{"compound": "C6H6AgNO3S", "space_group": "P21/c", "method": "r2SCAN+rVV10", "electron DOS effective mass [m_e]": 2.8, "conduction-band effective DOS at 300 K [cm⁻³]": 1.2e+20, "gap to the next-higher conduction band [eV]": 0.17, "effective mass of holes [m_e]": 5.8, "density of states effective mass of holes [m_e]": 5.1, "Nv at 300 K [cm⁻³]": 2.9e+20}
{"compound": "Li₂Dy₂HfS₆", "space_group": "C2/m, monoclinic", "method": "r2SCAN", "electron DOS effective mass [m_e]": 1.2, "conduction-band effective DOS at 300 K [cm⁻³]": 3.4e+19, "gap to the next-higher conduction band [eV]": 0.37, "effective mass of holes [m_e]": 1.0, "density of states effective mass of holes [m_e]": 2.7, "Nv at 300 K [cm⁻³]": 1.1e+20}
{"compound": "La₃YS₆", "space_group": "R3̄, rhombohedral", "method": "r2SCAN+rVV10", "electron DOS effective mass [m_e]": 6.2, "conduction-band effective DOS at 300 K [cm⁻³]": 3.9e+20, "gap to the next-higher conduction band [eV]": 0.00, "effective mass of holes [m_e]": 2.2, "density of states effective mass of holes [m_e]": 3.5, "Nv at 300 K [cm⁻³]": 1.6e+20}
{"compound": "BaZn(CO₃)₂", "space_group": "R3̄, rhombohedral", "method": "r2SCAN", "electron DOS effective mass [m_e]": 0.84, "conduction-band effective DOS at 300 K [cm⁻³]": 1.9e+19, "gap to the next-higher conduction band [eV]": 0.71, "effective mass of holes [m_e]": 9.2, "density of states effective mass of holes [m_e]": 21, "Nv at 300 K [cm⁻³]": 2.5e+21}
{"compound": "Mg₈Sn₃Ge", "space_group": "Pm3̄m, cubic", "method": "r2SCAN", "electron DOS effective mass [m_e]": 1.2, "conduction-band effective DOS at 300 K [cm⁻³]": 3.3e+19, "gap to the next-higher conduction band [eV]": 0.00, "effective mass of holes [m_e]": 0.30, "density of states effective mass of holes [m_e]": 1.3, "Nv at 300 K [cm⁻³]": 3.9e+19}
{"compound": "Hg₂SICl", "space_group": "C2/m, monoclinic", "method": "r2SCAN+rVV10", "electron DOS effective mass [m_e]": 0.29, "conduction-band effective DOS at 300 K [cm⁻³]": 3.9e+18, "gap to the next-higher conduction band [eV]": 0.50, "effective mass of holes [m_e]": 1.5, "density of states effective mass of holes [m_e]": 4.1, "Nv at 300 K [cm⁻³]": 2.1e+20}
{"compound": "C16H14MnN3O4", "space_group": "P-1", "method": "r2SCAN+rVV10", "electron DOS effective mass [m_e]": 7.0, "conduction-band effective DOS at 300 K [cm⁻³]": 4.6e+20, "gap to the next-higher conduction band [eV]": 0.03, "effective mass of holes [m_e]": 14, "density of states effective mass of holes [m_e]": 12, "Nv at 300 K [cm⁻³]": 9.8e+20}
{"compound": "FrNbS₄", "space_group": "C2/c, monoclinic", "method": "r2SCAN+rVV10", "electron DOS effective mass [m_e]": 1.9, "conduction-band effective DOS at 300 K [cm⁻³]": 6.5e+19, "gap to the next-higher conduction band [eV]": 0.95, "effective mass of holes [m_e]": 2.8, "density of states effective mass of holes [m_e]": 7.8, "Nv at 300 K [cm⁻³]": 5.4e+20}
{"compound": "Cs2LaCeSe4", "space_group": "P-3m1", "method": "r2SCAN+rVV10", "electron DOS effective mass [m_e]": 5.5, "conduction-band effective DOS at 300 K [cm⁻³]": 3.2e+20, "separation between the lowest conduction band and the next one of the same spin [eV]": 0.00, "density of states effective mass of holes [m_e]": 16, "Nv at 300 K [cm⁻³]": 1.7e+21, "separation of the two highest valence bands in the VBM spin channel [eV]": 1.54}
{"compound": "RbNaNi2Cl8", "space_group": "R-3", "method": "r2SCAN+U+rVV10", "electron DOS effective mass [m_e]": 12, "conduction-band effective DOS at 300 K [cm⁻³]": 9.9e+20, "separation between the lowest conduction band and the next one of the same spin [eV]": 0.00, "effective mass of holes [m_e]": 6.1, "density of states effective mass of holes [m_e]": 7.6, "Nv at 300 K [cm⁻³]": 5.2e+20}
{"compound": "K₄Ti₄OI₁₂", "space_group": "Cm, monoclinic", "method": "r2SCAN+U+rVV10", "electron DOS effective mass [m_e]": 7.5, "conduction-band effective DOS at 300 K [cm⁻³]": 5.2e+20, "separation between the lowest conduction band and the next one of the same spin [eV]": 0.03, "effective mass of holes [m_e]": 6.6, "density of states effective mass of holes [m_e]": 4.3, "Nv at 300 K [cm⁻³]": 2.2e+20}
{"compound": "Na₂Ni(C₅O₅)₂·6H₂O", "space_group": "P1̄, triclinic", "method": "r2SCAN+U+rVV10", "electron DOS effective mass [m_e]": 17, "conduction-band effective DOS at 300 K [cm⁻³]": 1.8e+21, "separation between the lowest conduction band and the next one of the same spin [eV]": 0.00, "energy offset to the CBM of the other spin channel [eV]": 0.01, "effective mass of holes [m_e]": 2.8, "density of states effective mass of holes [m_e]": 2.3}
{"compound": "C₁₃H₁₇NOS", "space_group": "P1̄, triclinic", "method": "r2SCAN+rVV10", "electron DOS effective mass [m_e]": 5.4, "conduction-band effective DOS at 300 K [cm⁻³]": 3.1e+20, "gap to the next-higher conduction band [eV]": 0.00, "effective mass of holes [m_e]": 8.3, "density of states effective mass of holes [m_e]": 6.2, "Nv at 300 K [cm⁻³]": 3.8e+20}
{"compound": "TaC2H6TeCl5", "space_group": "Cmc21", "method": "r2SCAN+rVV10", "electron DOS effective mass [m_e]": 13, "conduction-band effective DOS at 300 K [cm⁻³]": 1.2e+21, "gap to the next-higher conduction band [eV]": 0.00, "effective mass of holes [m_e]": 1.9, "density of states effective mass of holes [m_e]": 3.7, "Nv at 300 K [cm⁻³]": 1.8e+20}
{"compound": "C₂H₆O₆Sr", "space_group": "P2₁2₁2₁, orthorhombic", "method": "r2SCAN+rVV10", "electron DOS effective mass [m_e]": 7.4, "conduction-band effective DOS at 300 K [cm⁻³]": 5e+20, "gap to the next-higher conduction band [eV]": 0.00, "effective mass of holes [m_e]": 22, "density of states effective mass of holes [m_e]": 16, "Nv at 300 K [cm⁻³]": 1.5e+21}
{"compound": "Pr₂Ge₂O₇", "space_group": "P1, triclinic", "method": "r2SCAN", "electron DOS effective mass [m_e]": 0.45, "conduction-band effective DOS at 300 K [cm⁻³]": 7.6e+18, "gap to the next-higher conduction band [eV]": 0.73, "effective mass of holes [m_e]": 12, "density of states effective mass of holes [m_e]": 13, "Nv at 300 K [cm⁻³]": 1.2e+21}
{"compound": "CsDy₂Cu₃S₅", "space_group": "Cmcm, orthorhombic", "method": "r2SCAN", "electron DOS effective mass [m_e]": 1.2, "conduction-band effective DOS at 300 K [cm⁻³]": 3.2e+19, "gap to the next-higher conduction band [eV]": 0.00, "effective mass of holes [m_e]": 1.7, "density of states effective mass of holes [m_e]": 2.7, "Nv at 300 K [cm⁻³]": 1.1e+20}
{"compound": "Tl₃La₂CeSe₆", "space_group": "C2/m, monoclinic", "method": "r2SCAN+rVV10", "electron DOS effective mass [m_e]": 9.6, "conduction-band effective DOS at 300 K [cm⁻³]": 7.5e+20, "separation between the lowest conduction band and the next one of the same spin [eV]": 0.00, "energy offset to the CBM of the other spin channel [eV]": 0.30, "density of states effective mass of holes [m_e]": 20, "Nv at 300 K [cm⁻³]": 2.2e+21}
{"compound": "Sr₄CoHfO₈", "space_group": "Cmmm, orthorhombic", "method": "r2SCAN+U", "electron DOS effective mass [m_e]": 15, "conduction-band effective DOS at 300 K [cm⁻³]": 1.5e+21, "separation between the lowest conduction band and the next one of the same spin [eV]": 0.21, "effective mass of holes [m_e]": 3.3, "density of states effective mass of holes [m_e]": 4.8, "Nv at 300 K [cm⁻³]": 2.6e+20}
{"compound": "AgAsF₆", "space_group": "P3̄1c, trigonal", "method": "r2SCAN", "electron DOS effective mass [m_e]": 0.62, "conduction-band effective DOS at 300 K [cm⁻³]": 1.2e+19, "gap to the next-higher conduction band [eV]": 1.26, "effective mass of holes [m_e]": 27, "density of states effective mass of holes [m_e]": 38, "Nv at 300 K [cm⁻³]": 5.9e+21}
{"compound": "Nd₂ScRhO₆", "space_group": "P2₁/c, monoclinic", "method": "r2SCAN", "electron DOS effective mass [m_e]": 2.2, "conduction-band effective DOS at 300 K [cm⁻³]": 8.3e+19, "gap to the next-higher conduction band [eV]": 0.00, "effective mass of holes [m_e]": 3.9, "density of states effective mass of holes [m_e]": 7.0, "Nv at 300 K [cm⁻³]": 4.6e+20}
{"compound": "Cs3Au3Bi2", "space_group": "R-3m", "method": "r2SCAN+rVV10", "electron DOS effective mass [m_e]": 0.39, "conduction-band effective DOS at 300 K [cm⁻³]": 6.2e+18, "gap to the next-higher conduction band [eV]": 0.36, "effective mass of holes [m_e]": 0.56, "density of states effective mass of holes [m_e]": 2.4, "Nv at 300 K [cm⁻³]": 9.5e+19}
{"compound": "NaCa₂TiCl₈", "space_group": "P2/m, monoclinic", "method": "r2SCAN+U+rVV10", "electron DOS effective mass [m_e]": 16, "conduction-band effective DOS at 300 K [cm⁻³]": 1.6e+21, "separation between the lowest conduction band and the next one of the same spin [eV]": 0.05, "density of states effective mass of holes [m_e]": 16, "Nv at 300 K [cm⁻³]": 1.5e+21, "separation of the two highest valence bands in the VBM spin channel [eV]": 1.39}
{"compound": "Rb₂Cd₂Te₂S", "space_group": "C2/m, monoclinic", "method": "r2SCAN+rVV10", "electron DOS effective mass [m_e]": 0.33, "conduction-band effective DOS at 300 K [cm⁻³]": 4.7e+18, "gap to the next-higher conduction band [eV]": 0.76, "effective mass of holes [m_e]": 0.83, "density of states effective mass of holes [m_e]": 1.6, "Nv at 300 K [cm⁻³]": 5.2e+19}
{"compound": "BaHf₄(PO₄)₆", "space_group": "R3̄, rhombohedral", "method": "r2SCAN", "electron DOS effective mass [m_e]": 3.1, "conduction-band effective DOS at 300 K [cm⁻³]": 1.4e+20, "gap to the next-higher conduction band [eV]": 0.14, "effective mass of holes [m_e]": 21, "density of states effective mass of holes [m_e]": 20, "Nv at 300 K [cm⁻³]": 2.2e+21}
{"compound": "CdZnO₂", "space_group": "P2₁, monoclinic", "method": "r2SCAN", "electron DOS effective mass [m_e]": 0.12, "conduction-band effective DOS at 300 K [cm⁻³]": 1e+18, "gap to the next-higher conduction band [eV]": 4.63, "effective mass of holes [m_e]": 1.7, "density of states effective mass of holes [m_e]": 4.0, "Nv at 300 K [cm⁻³]": 2e+20}
{"compound": "SrAl₃CmO₇", "space_group": "Cmm2, orthorhombic", "method": "r2SCAN", "electron DOS effective mass [m_e]": 0.46, "conduction-band effective DOS at 300 K [cm⁻³]": 7.8e+18, "separation between the lowest conduction band and the next one of the same spin [eV]": 0.30, "effective mass of holes [m_e]": 33, "density of states effective mass of holes [m_e]": 22, "Nv at 300 K [cm⁻³]": 2.5e+21}
{"compound": "15R-ZnS", "space_group": "R3m", "expt.": "ZnS (phase not stated): hole mass 0.58 m_e", "method": "r2SCAN", "electron DOS effective mass [m_e]": 0.20, "conduction-band effective DOS at 300 K [cm⁻³]": 2.2e+18, "gap to the next-higher conduction band [eV]": 0.94, "effective mass of holes [m_e]": 1.1, "density of states effective mass of holes [m_e]": 1.8, "Nv at 300 K [cm⁻³]": 6.1e+19}
{"compound": "K₄Cd₂PbSn", "space_group": "Amm2, orthorhombic", "method": "r2SCAN", "electron DOS effective mass [m_e]": 0.78, "conduction-band effective DOS at 300 K [cm⁻³]": 1.7e+19, "gap to the next-higher conduction band [eV]": 0.50, "effective mass of holes [m_e]": 0.72, "density of states effective mass of holes [m_e]": 0.83, "Nv at 300 K [cm⁻³]": 1.9e+19}
{"compound": "K₃AcBi₂S₆", "space_group": "C2/m, monoclinic", "method": "r2SCAN+rVV10", "electron DOS effective mass [m_e]": 1.3, "conduction-band effective DOS at 300 K [cm⁻³]": 3.6e+19, "gap to the next-higher conduction band [eV]": 0.71, "effective mass of holes [m_e]": 2.3, "density of states effective mass of holes [m_e]": 8.1, "Nv at 300 K [cm⁻³]": 5.8e+20}
{"compound": "Ag2PtCl6", "space_group": "R-3", "method": "r2SCAN+rVV10", "electron DOS effective mass [m_e]": 5.5, "conduction-band effective DOS at 300 K [cm⁻³]": 3.2e+20, "gap to the next-higher conduction band [eV]": 0.21, "effective mass of holes [m_e]": 4.1, "density of states effective mass of holes [m_e]": 11, "Nv at 300 K [cm⁻³]": 9.5e+20}
{"compound": "HgCdSe₂", "space_group": "Pmn2₁, orthorhombic", "method": "r2SCAN+rVV10", "electron DOS effective mass [m_e]": 0.028, "conduction-band effective DOS at 300 K [cm⁻³]": 1.2e+17, "gap to the next-higher conduction band [eV]": 1.52, "effective mass of holes [m_e]": 0.80, "density of states effective mass of holes [m_e]": 0.99, "Nv at 300 K [cm⁻³]": 2.5e+19}